When the (10$\bar{1}$1) ZrFe$_6$Ge$_4$ surface [No. 166] (Zr-terminated, with Fe beneath and, on the other side, Fe-terminated, with Ge beneath) is calculated with r2SCAN, the average surface energy is 1.64 J/m² and the average tensile surface stress (τ$_{11}$ + τ$_{22}$)/2 is 1.9 N/m.

When the (11$\bar{2}$0) CaAs surface [No. 189] (Ca-terminated, with 2 Ca and 6 As beneath and, on the other side, terminated by 2 Ca, with Ca and 6 As beneath) is calculated with r2SCAN+rVV10, the average surface energy is 0.87 J/m² and the average tensile surface stress (τ$_{11}$ + τ$_{22}$)/2 is 0.1 N/m.

We ran r2SCAN+rVV10 on the (01-12) surface plane of strontium gold nitride Sr8AuN4 [R-3m] (2 Sr termination above AuN2 and, on the other side, 2 Sr termination above 2 N) and found that its average surface energy is 0.55 J/m² and its average tensile surface stress (τ$_{11}$ + τ$_{22}$)/2 is 0.8 N/m.

We ran r2SCAN+U on the (0 0 1) surface plane of Fe$_3$O$_2$(BO$_3$) [No. 10] (O-terminated, with 2 Fe beneath and, on the other side, terminated by 2 O, with Fe beneath) and found that its average surface energy is 1.04 J/m² and its average tensile surface stress (τ$_{11}$ + τ$_{22}$)/2 is 4.5 N/m.

When the (0 0 1) LaRhP surface [No. 109] (terminated by a half-occupied layer of La, with P beneath and, on the other side, terminated by a half-occupied layer of La, with Rh beneath) is calculated with r2SCAN, the average surface energy is 1.53 J/m² and the average tensile surface stress (τ$_{11}$ + τ$_{22}$)/2 is -0.1 N/m.

We ran r2SCAN on the (2 0 $\bar{1}$) Cu$_2$IrO$_5$ surface [No. 15] (terminated by 1.5 O (out of 2 O), with O and Cu beneath and, on the other side, terminated by 0.5 O (out of 2 O), with O and O beneath) and found that its average surface energy is 0.92 J/m² and its average tensile surface stress (τ$_{11}$ + τ$_{22}$)/2 is -0.1 N/m.

We ran r2SCAN on the (1 0 0) Dy$_3$SnC surface [No. 221] (DySn-terminated, with Dy$_2$C beneath and, on the other side, Dy$_2$C-terminated, with DySn beneath) and found that its average surface energy is 1.09 J/m² and its average tensile surface stress (τ$_{11}$ + τ$_{22}$)/2 is 1.7 N/m.

When the (1 0 3) BaMg$_2$InGa surface [No. 107] (Mg-terminated, with Ga beneath and, on the other side, Mg-terminated, with In beneath) is calculated with r2SCAN, the average surface energy is 0.70 J/m² and the average tensile surface stress (τ$_{11}$ + τ$_{22}$)/2 is 0.0 N/m.